{"formula": "MgSe5Y4", "sg": "I4/m, No. 87", "xc": "hybrid DFT (HSE06)", "calculated VBM–CBM gap [eV]": 0.00}
{"formula": "Al4HfNb", "sg": "F-43m, No. 216", "xc": "DFT (r2SCAN)", "Bader partial charge averaged over Hf sites [e]": 1.06, "Bader partial charge averaged over Nb sites [e]": 0.16, "Bader partial charge averaged over Al sites [e]": -0.30}